Within r²SCAN, harmonic, W2Te3O15 (P2/c) is found to have an upper edge divided by lower edge of the lowest-frequency gap in the r2SCAN phonon spectrum (set to 1 without a gap) of 1.12, a r²SCAN maximum phonon frequency ω_max of 1066 cm-1, a r2SCAN wavenumber of the lowest Γ-point optical phonon (negative when imaginary) of 14 cm-1, a tellurium phonon band centre ω_av (r2SCAN) of 254 cm-1 and a tellurium mean force constant ⟨F⟩ calculated with r2SCAN of 645 N/m. Within r²SCAN, harmonic, NdAuSb (P63/mmc) is found to have an upper edge divided by lower edge of the lowest-frequency gap in the r2SCAN phonon spectrum (set to 1 without a gap) of 1, a r²SCAN maximum phonon frequency ω_max of 155 cm-1, a r2SCAN wavenumber of the lowest Γ-point optical phonon (negative when imaginary) of 35 cm-1, an antimony phonon band centre ω_av (r2SCAN) of 119 cm-1, an RMS displacement of Sb along one axis at 298 K (r2SCAN) of 0.084 Å and an RMS displacement of Sb along one axis at 0 K (r2SCAN) of 0.0365 Å. KLiTe (P4/nmm) was studied in r²SCAN, harmonic, where its upper edge divided by lower edge of the lowest-frequency gap in the r2SCAN phonon spectrum (set to 1 without a gap) equals 1.78, its r²SCAN maximum phonon frequency ω_max equals 343 cm-1 and its r2SCAN wavenumber of the lowest Γ-point optical phonon (negative when imaginary) equals 70 cm-1. Within r²SCAN, harmonic, ErCuSb2 (P4/nmm) is found to have an upper edge divided by lower edge of the lowest-frequency gap in the r2SCAN phonon spectrum (set to 1 without a gap) of 1, a r²SCAN maximum phonon frequency ω_max of 176 cm-1, a r2SCAN wavenumber of the lowest Γ-point optical phonon (negative when imaginary) of 27 cm-1, an antimony phonon band centre ω_av (r2SCAN) of 119 cm-1, an RMS displacement of Sb along one axis at 298 K (r2SCAN) of 0.096 Å and an RMS displacement of Sb along one axis at 0 K (r2SCAN) of 0.038 Å. stannite Cu2HgGeS4 was studied in r²SCAN, harmonic, where its upper edge divided by lower edge of the lowest-frequency gap in the r2SCAN phonon spectrum (set to 1 without a gap) equals 1.06, its r²SCAN maximum phonon frequency ω_max equals 386 cm-1, its r2SCAN wavenumber of the lowest Γ-point optical phonon (negative when imaginary) equals 45 cm-1, its copper phonon band centre ω_av (r2SCAN) equals 112 cm-1, its RMS displacement of Cu along one axis at 298 K (r2SCAN) equals 0.130 Å and its RMS displacement of Cu along one axis at 0 K (r2SCAN) equals 0.0541 Å.